{"formula": "orthorhombic CrMnMg14O16", "sg": "Pmmm", "xc": "r2SCAN+U", "remark": "has imaginary modes", "lowest phonon frequency ω_min (imaginary shown as negative) [1/cm]": -64, "largest phonon frequency in the Brillouin zone [1/cm]": 689, "frequency of the uppermost LO branch as q → 0 [1/cm]": 688}
{"formula": "monoclinic NbAgBaS4", "sg": "P2_1/m", "xc": "r2SCAN+rVV10", "remark": "has imaginary modes", "lowest phonon frequency ω_min (imaginary shown as negative) [1/cm]": -16, "largest phonon frequency in the Brillouin zone [1/cm]": 485, "frequency of the uppermost LO branch as q → 0 [1/cm]": 485}
{"formula": "Ruddlesden-Popper Al2Gd2SrO7", "xc": "r2SCAN meta-GGA", "remark": "has imaginary modes", "lowest phonon frequency ω_min (imaginary shown as negative) [1/cm]": -57, "largest phonon frequency in the Brillouin zone [1/cm]": 800, "frequency of the uppermost LO branch as q → 0 [1/cm]": 771}
{"formula": "tetragonal ZnAg2O4", "sg": "I4_1/a", "xc": "r2SCAN meta-GGA", "remark": "has imaginary modes", "lowest phonon frequency ω_min (imaginary shown as negative) [1/cm]": -39, "largest phonon frequency in the Brillouin zone [1/cm]": 643, "frequency of the uppermost LO branch as q → 0 [1/cm]": 643}
{"formula": "orthorhombic AlYTe3", "sg": "Ama2", "xc": "r2SCAN+rVV10", "remark": "has imaginary modes", "lowest phonon frequency ω_min (imaginary shown as negative) [1/cm]": -9, "largest phonon frequency in the Brillouin zone [1/cm]": 357, "frequency of the uppermost LO branch as q → 0 [1/cm]": 357}
{"formula": "hexagonal Al3Hf3C5", "sg": "P6_3/mmc", "xc": "r2SCAN meta-GGA", "remark": "has imaginary modes", "lowest phonon frequency ω_min (imaginary shown as negative) [1/cm]": -56, "largest phonon frequency in the Brillouin zone [1/cm]": 871}
{"formula": "Ca2BiFeO6", "sg": "C2/m", "xc": "r2SCAN+U", "remark": "has imaginary modes", "lowest phonon frequency ω_min (imaginary shown as negative) [1/cm]": -134, "largest phonon frequency in the Brillouin zone [1/cm]": 680, "frequency of the uppermost LO branch as q → 0 [1/cm]": 649}
{"formula": "trigonal barium metaniobate", "sg": "P-31m", "xc": "r2SCAN meta-GGA", "remark": "has imaginary modes", "lowest phonon frequency ω_min (imaginary shown as negative) [1/cm]": -94, "largest phonon frequency in the Brillouin zone [1/cm]": 753}